{"formula": "AlB3As4", "sg": "R3m", "xc": "PBEsol", "minimum optical phonon frequency ω_min at the Γ point (imaginary modes negative) [1/cm]": 66.75, "mean linear thermal expansivity at 300 K [ppm/K]": 1.507, "thermodynamic Grüneisen parameter γth at 300 K": 0.241, "heat capacity at 300 K under constant pressure [J/(mol K)]": 151.68, "entropy at 298.15 K [J/(mol K)]": 168.72}
{"formula": "Pt-Al compound Pt2Al3", "sg": "P-3m1", "xc": "PBEsol", "minimum optical phonon frequency ω_min at the Γ point (imaginary modes negative) [1/cm]": 111.3, "mean linear thermal expansivity at 300 K [ppm/K]": 9.039, "thermodynamic Grüneisen parameter γth at 300 K": 1.902, "heat capacity at 300 K under constant pressure [J/(mol K)]": 115.20, "entropy at 298.15 K [J/(mol K)]": 148.30}
{"formula": "Mo-Rh-Ni compound Mo2RhNi", "sg": "Pmmm", "xc": "r2SCAN", "minimum optical phonon frequency ω_min at the Γ point (imaginary modes negative) [1/cm]": 129.6, "mean linear thermal expansivity at 300 K [ppm/K]": 7.716, "thermodynamic Grüneisen parameter γth at 300 K": 2.177, "heat capacity at 300 K under constant pressure [J/(mol K)]": 97.32, "entropy at 298.15 K [J/(mol K)]": 125.12}
{"formula": "Ag-Cu-Al compound AgCu2Al", "sg": "P-6m2", "xc": "r2SCAN", "minimum optical phonon frequency ω_min at the Γ point (imaginary modes negative) [1/cm]": 68.69, "mean linear thermal expansivity at 300 K [ppm/K]": 16.87, "linear thermal expansion coefficient perpendicular to the c axis at 300 K [ppm/K]": 16.99, "linear expansion coefficient α∥c at 300 K [ppm/K]": 16.62, "thermodynamic Grüneisen parameter γth at 300 K": 2.285, "heat capacity at 300 K under constant pressure [J/(mol K)]": 97.36}
{"formula": "InAlO3 (indium aluminum oxide)", "sg": "R-3", "xc": "PET-OMAD-S (machine-learned potential)", "minimum optical phonon frequency ω_min at the Γ point (imaginary modes negative) [1/cm]": 143.0, "mean linear thermal expansivity at 300 K [ppm/K]": 6.640, "thermodynamic Grüneisen parameter γth at 300 K": 1.328, "heat capacity at 300 K under constant pressure [J/(mol K)]": 92.60, "entropy at 298.15 K [J/(mol K)]": 80.25}
{"formula": "ZrO2 (zirconium oxide)", "sg": "P4_2/nmc", "case": "pressurized to 15 GPa", "observed": "ZrO2 (P42/nmc) at ambient pressure: linear thermal expansion coefficient 8.4 10⁻⁶/K (TZP ceramic); ZrO2 (tetragonal, P42/nmc) at ambient pressure: linear thermal expansion coefficient 10 10⁻⁶/K (ceramic, yttria-stabilised (Y-TZP)), linear thermal expansion coefficient 11.4 10⁻⁶/K (along c, yttria-stabilised), heat capacity 51.6 J/(mol K) (ceramic, 298 K)", "xc": "PBEsol", "minimum optical phonon frequency ω_min at the Γ point (imaginary modes negative) [1/cm]": 159.1, "mean linear thermal expansivity at 300 K [ppm/K]": 6.527, "linear thermal expansion coefficient perpendicular to the c axis at 300 K [ppm/K]": 6.198, "linear expansion coefficient α∥c at 300 K [ppm/K]": 7.183, "thermodynamic Grüneisen parameter γth at 300 K": 1.779, "heat capacity at 300 K under constant pressure [J/(mol K)]": 54.96}
{"formula": "CaMg2Sb2", "sg": "P-3m1", "xc": "PET-OMAD-S (machine-learned potential)", "minimum optical phonon frequency ω_min at the Γ point (imaginary modes negative) [1/cm]": 77.17, "mean linear thermal expansivity at 300 K [ppm/K]": 16.16, "linear thermal expansion coefficient perpendicular to the c axis at 300 K [ppm/K]": 10.72, "linear expansion coefficient α∥c at 300 K [ppm/K]": 27.03, "thermodynamic Grüneisen parameter γth at 300 K": 1.356, "heat capacity at 300 K under constant pressure [J/(mol K)]": 120.70}
{"formula": "stannite SnCdCu2S4", "sg": "I-42m", "xc": "PBEsol", "minimum optical phonon frequency ω_min at the Γ point (imaginary modes negative) [1/cm]": 59.83, "mean linear thermal expansivity at 300 K [ppm/K]": 6.914, "thermodynamic Grüneisen parameter γth at 300 K": 0.845, "heat capacity at 300 K under constant pressure [J/(mol K)]": 184.24, "entropy at 298.15 K [J/(mol K)]": 269.44}
{"formula": "Al2GaN2P", "sg": "P2_1", "xc": "PET-OMAD-S (machine-learned potential)", "minimum optical phonon frequency ω_min at the Γ point (imaginary modes negative) [1/cm]": 136.2, "mean linear thermal expansivity at 300 K [ppm/K]": 4.623, "thermodynamic Grüneisen parameter γth at 300 K": 0.870, "heat capacity at 300 K under constant pressure [J/(mol K)]": 109.98, "entropy at 298.15 K [J/(mol K)]": 95.94}
{"formula": "HfPtSi", "sg": "Pnma", "xc": "PBEsol", "minimum optical phonon frequency ω_min at the Γ point (imaginary modes negative) [1/cm]": 77.15, "mean linear thermal expansivity at 300 K [ppm/K]": 7.602, "thermodynamic Grüneisen parameter γth at 300 K": 2.001, "heat capacity at 300 K under constant pressure [J/(mol K)]": 68.91, "entropy at 298.15 K [J/(mol K)]": 94.11}
{"formula": "AlInBSb3", "sg": "Pmn2_1", "xc": "PET-OMAD-S (machine-learned potential)", "minimum optical phonon frequency ω_min at the Γ point (imaginary modes negative) [1/cm]": 36.49, "mean linear thermal expansivity at 300 K [ppm/K]": 4.454, "thermodynamic Grüneisen parameter γth at 300 K": 0.528, "heat capacity at 300 K under constant pressure [J/(mol K)]": 134.70, "entropy at 298.15 K [J/(mol K)]": 206.70}
{"formula": "zircon VScO4", "observed": "linear thermal expansion coefficient 3.9 10⁻⁶/K (zircon, along a, 293 to 1473 K, high-temperature XRD)", "xc": "PET-OMAD-S (machine-learned potential)", "minimum optical phonon frequency ω_min at the Γ point (imaginary modes negative) [1/cm]": 107.4, "mean linear thermal expansivity at 300 K [ppm/K]": 5.708, "thermodynamic Grüneisen parameter γth at 300 K": 0.982, "heat capacity at 300 K under constant pressure [J/(mol K)]": 111.60, "entropy at 298.15 K [J/(mol K)]": 112.20}